Computed values

[PBE0] baddeleyite-type HfO2, substitutional tin on the hafnium site adjacent to substitutional yttrium on the hafnium site: (+/0) CTL above the VBM = 0.62 eV, (0/-) CTL above the VBM = 1.01 eV, (-/3-) CTL above the VBM = 5.16 eV